Simulation summary

r2SCAN+rVV10 predicts that hexagonal AuSn(10-11) covered by orthorhombic nickel monoboride (010) has a work of separation of 2.03 J/m², a shortest distance across of 2.19 Å and a contact potential of 0.514 eV.

r2SCAN+rVV10 gives TaTe [P-6m2] a volume of 21 Å³/atom.

DFT (r2SCAN) gives tetragonal ErHf2Os3 [No. 123] (remark: 4f moments left out) a net moment of 0.0 μB/atom.

r2SCAN with HSE06 band edges predicts that a Ni-for-Zn substitution in defect chalcopyrite ZnAl2Se4 has a unpaired electrons (charge +1) of 3, a unpaired electrons (charge 0) of 2 and a unpaired electrons (charge -1) of 1.

r2SCAN+rVV10 predicts that triclinic C26H26Cu2N8O8 [No. 2] has an other spins edge below the valence band top of 0.42 eV and an other spins edge above the conduction band bottom of 1.06 eV.

DFT (r2SCAN) gives monoclinic Sr3Pt2O6 [No. 15] a rms displacement at 298 K (O, a) of 0.082 Å, a rms displacement at 298 K (O, b) of 0.094 Å and a rms displacement at 298 K (O, c) of 0.078 Å.

hybrid DFT (HSE06) gives rhombohedral LaGaO3 (+5.4% shear, axes [0001] and [1-100]) a calculated band gap of 5.3 eV. In the lab, unstrained LaGaO3 (orthorhombic perovskite, Pnma) shows a band gap of 4.4 eV.

r2SCAN+SOC gives electrons in monoclinic YSbF8 [No. 11] a highest power factor over relaxation time (300 K) of 3.9 ×10¹⁰ W/(m K² s), a highest power factor over relaxation time (600 K) of 10 ×10¹⁰ W/(m K² s) and a highest power factor over relaxation time (900 K) of 17 ×10¹⁰ W/(m K² s).

DFT (r2SCAN) gives tetragonal KMgBi [No. 129] a density of 4.48 g/cm³, an energy above competing phases of -148 meV/atom and a cohesive energy of 2.24 eV/atom.

DFT (r2SCAN) predicts that CaCoAsH [P4/nmm] has a volume of 15 Å³/atom.

r2SCAN+U predicts that Ra3Y2Cu2PtO10 [C2/m] has an energy of formation of -2.4 eV/atom.

r2SCAN+rVV10 predicts that triclinic C26H22N4O10Zn2 [No. 2] has an energy of formation of -0.4 eV/atom.

hybrid DFT (HSE06) gives trigonal Cd2MgSe2Te [No. 156] a calculated band gap of 1.6 eV.

DFT (r2SCAN) gives tetragonal BaMg2AuIn [No. 107] an absorption of a small sphere in water (400 to 700 nm) of 28 μm²/μm³ and an absorption of a small sphere in water (700 to 1350 nm) of 6.2 μm²/μm³.

DFT (r2SCAN) predicts that tetragonal Cu5Au2Si [No. 139] has an elastic constant (C11) of 239 GPa, an elastic constant (C12) of 90.2 GPa, an elastic constant (C13) of 154 GPa, an elastic constant (C33) of 166 GPa, an elastic constant (C44) of 79.7 GPa and an elastic constant (C66) of 10.4 GPa.

DFT (r2SCAN) predicts that InAl3P3Bi [P3m1] (remark: without LO-TO splitting) has a top optical phonon of 439 cm-1.